| compound | symmetry | system | theory | remark | result | experiment |
|---|---|---|---|---|---|---|
| tetragonal RbMnP(101) slab | P4/nmm | 14.5 Å thin film | HSE12s | doubtful | work function 3.0 eV | - |
| D022 TaAl3 | I4/mmm | +1% biaxial strain in the (001) plane | PBEsol | - | lowest optical phonon at the zone centre (negative if imaginary) 161.1 cm⁻¹ | - |
| a-In$_{28.7}$Al$_{5.1}$Sn$_{3.1}$Ga$_{2.4}$O$_{60.6}$ | - | - | r2SCAN with HSE06's shift | a learned potential made the glass | refractive index at 633 nm 2.056 | - |
| tetragonal Ag$_{2}$GaAlS$_{4}$ | I$\bar{4}$ | - | r2SCAN | - | vibrational free energy (50 K) 38 meV/atom; vibrational free energy (100 K) 34 meV/atom; vibrational free energy (200 K) 14 meV/atom; vibrational free energy (298 K) -15 meV/atom; vibrational free energy (600 K) -146 meV/atom; vibrational free energy (1000 K) -377 meV/atom | - |
| hexagonal NiPdSi | P$\bar{6}$2m | - | HSE06 | - | volume 13 Å³ per atom | - |
| tetragonal Cu$_{2}$MgAsSe$_{4}$ | I$\bar{4}$2m | - | r2SCAN | - | interband ε2 (0.5 eV) 3.3; interband ε2 (0.75 eV) 6.2; interband ε2 (1 eV) 6.9; interband ε2 (1.25 eV) 4.4; interband ε2 (1.5 eV) 4.7; interband ε2 (2 eV) 5.8 | - |
| β-TeI | C2/m | - | r2SCAN with spin–orbit coupling | The undoped crystal's own electrons and holes change the coefficient by 10 μV/K or more up to 10¹⁸ per cm³ at 600 K and up to 10¹⁹ at 900 K, and the second set's often at heavier doping and lower temperature too. Those values, of which some even have their sign reversed, hang on the gap, and on giving electrons and holes the same relaxation time. r2SCAN usually makes a gap too narrow | undoped Seebeck coefficient (best conducting, 600 K) -580 μV/K; undoped Seebeck coefficient (best conducting, 900 K) -407 μV/K; undoped Seebeck coefficient (second, 600 K) -314 μV/K; undoped Seebeck coefficient (second, 900 K) -261 μV/K; undoped Seebeck coefficient (third, 600 K) 726 μV/K; undoped Seebeck coefficient (third, 900 K) 520 μV/K | - |
| cubic Li$_{4}$Al$_{3}$Ge$_{3}$O$_{12}$Br | P$\bar{4}$3n | - | r2SCAN | - | volume 14 Å³ per atom | - |
| Sr4Ga3Ge | Pmm2 | - | r2SCAN | - | elastic constant (C11) 78.1 GPa; elastic constant (C12) 15.8 GPa; elastic constant (C13) 20.0 GPa; elastic constant (C22) 55.0 GPa; elastic constant (C23) 28.4 GPa; elastic constant (C33) 49.6 GPa | - |
| α-quartz SiO$_{2}$ | - | Sn$_\text{Si}$ center, sublattice concentration 1/9 | r2SCAN | - | lattice constant c 5.481 Å; mean distance from the doped site to its 4 nearest neighbours 1.920 Å; change in volume per atom 4.384 % | - |
| monoclinic SnWO$_{5}$ | C2 | +1% [010] uniaxial strain | MS2 | - | mean electron mass 1.31 electron masses | - |
| rhombohedral InGa$_{4}$As$_{3}$Bi$_{2}$ | R3m | cell parameters taken from InGa$_{4}$As$_{3}$Sb$_{2}$ | r2SCAN | - | mean distance to the nearest neighbour 2.525 Å; mean distance from the Bi site to its 4 nearest neighbours 2.649 Å | - |
| hexagonal GdCuSi | P6$_{3}$/mmc | - | PBEsol+SOC | - | density of states within about 0.4 eV of the Fermi level 0.491 states/eV per atom; largest spin moment on one atom 6.771 μB; largest orbital moment on one atom, in size 0.036 μB | - |
| MgRh2Bi4 | R-3m | - | r2SCAN | - | density of states within about 0.2 eV of the Fermi level 0.460 states/eV per atom | - |
| TlCrBr3 | Pm-3m | - | r2SCAN+U+rVV10 | - | sizes of spin moments (with spin-orbit coupling, Cr) 3.66 μB; net spin moment (with spin-orbit coupling) 4.00 μB per formula unit | - |
| trigonal Lu$_{3}$As$_{2}$Se | P$\bar{3}$m1 | - | PBEsol | - | volume 22 Å³ per atom | - |
| NdAlO$_{3}$ perovskite | R$\bar{3}$c | - | HSE06 | - | static permittivity 24 | static permittivity 22.3 (perovskite, at microwave frequency) |
| monoclinic Co$_{3}$O$_{2}$F$_{4}$ | P2$_{1}$/c | start: r²SCAN | G₀W₀@r2SCAN | - | splitting of the conduction edge between the spins by G0W0 from r2SCAN 0.00 eV; splitting of the valence edge between the spins by G0W0 from r2SCAN 0.00 eV | - |
| Ca2AgN | R3m | - | r2SCAN | - | resistivity times mean free path along worst axis 242 ×10⁻¹⁶ Ω m² | - |
| orthorhombic Cs$_{2}$MnTiTe$_{4}$ | Fddd | - | r2SCAN+rVV10 | - | nearest neighbours (Ti–Te) 2.62 Å; nearest neighbours (Mn–Te) 2.70 Å; nearest neighbours (Cs–Te) 3.89 Å | - |
| hexagonal LaZn$_{3}$P$_{3}$ | P6$_{3}$/mmc | - | r2SCAN | - | density 4.96 g/cm³ | - |
| orthorhombic Co$_{2}$P | - | - | r2SCAN | - | states at the Fermi level per eV per atom of its element (Co 3d) 0.33; states at the Fermi level per eV per atom of its element (P 3p) 0.059 | - |
| hexagonal Na$_{3}$Ca$_{3}$InP$_{4}$ | P6$_{3}$mc | - | r2SCAN | - | elastic constant (C11) 64.5 GPa; elastic constant (C12) 39.0 GPa; elastic constant (C13) 18.8 GPa; elastic constant (C33) 85.7 GPa; elastic constant (C44) 17.6 GPa | - |
| Hf3SiO8 | I-42m | holes | r2SCAN with spin–orbit coupling | - | Seebeck coefficient at 600 K (doping 1e+18 per cm³) 822 μV/K; Seebeck coefficient at 600 K (doping 1e+19 per cm³) 624 μV/K; Seebeck coefficient at 600 K (doping 1e+20 per cm³) 426 μV/K; Seebeck coefficient at 600 K (doping 1e+21 per cm³) 235 μV/K | - |